First-principles data

Crystal, Symmetry, Method, Result
HfCu3S4, "P-43m, cubic", DFT-PBEsol, volume of the conventional unit cell 162.5 Å³; number of formula units Z 1
chalcopyrite ZnSnAs2, "I-42d, tetragonal", DFT-HSE06, cell volume V (Z = 4) 408.3 Å³
RbAg5, "P6/mmm, hexagonal", DFT-r2SCAN, cell volume 135.0 Å³; number of formula units Z 1
C49 ZrSi2, -, r2SCAN0, cell volume 198.0 Å³; number of formula units Z 4; volume per atom 16.50 Å³
Al2InGaN4, "Amm2, orthorhombic", PET-MAD-S 1.6+D3(BJ) (machine-learned potential), cell volume 188.2 Å³; number of formula units Z 2
TmPd2Si, "Pnma, orthorhombic", DFT-r2SCAN, cell volume V (Z = 4) 272.3 Å³
MgCdHf2O6, "R3, rhombohedral", SevenNet-l3i5+D3(BJ) (machine-learned potential), cell volume (hexagonal axes) 368.8 Å³; number of formula units Z 3
ordered Cs0.5Rb0.5NaSe, "P4mm, tetragonal", DFT-r2SCAN, volume of the conventional unit cell (6 atoms) 195.0 Å³
Ba3SrSSe3, "Pmmm, orthorhombic", rMS-RPBEl, cell volume 283.5 Å³; number of formula units Z 1
Na2LaSbS4, "P2/m, monoclinic", DFT-HSE06, cell volume V 193.6 Å³; number of atoms in the cell 8
Nb10FeRe, "I4/mmm, tetragonal", MACE-MPA-0 (machine-learned potential), volume of the unit cell 416.5 Å³; number of formula units Z 2
ilmenite-type MgGeO3, "R-3, rhombohedral", DFT-HSE06, volume of the conventional unit cell (hexagonal axes) 290.1 Å³; number of formula units Z 6; volume per atom 9.671 Å³
In2GaP2Sb, P3m1, DFT-PBEsol, volume of the conventional unit cell (6 atoms) 158.3 Å³
RhAg2Cu2Al5, "Cm, monoclinic", DFT-r2SCAN, unit cell volume 307.4 Å³; number of formula units Z 2
wurtzite CdS, "P6_3mc, hexagonal", PBE+D3(BJ), unit cell volume 101.9 Å³; number of formula units Z 2
TaCO4, R-3, DFT-r2SCAN, volume of the conventional unit cell (hexagonal axes) 1619 Å³; number of atoms in the cell 108; volume per atom 14.99 Å³